crystal	space group	method	unit cell volume (hexagonal axes) [Å³]	number of formula units Z	volume per atom [Å³]
Mg₂Zn₃	R-3m, rhombohedral	r2SCAN	1246	15	16.61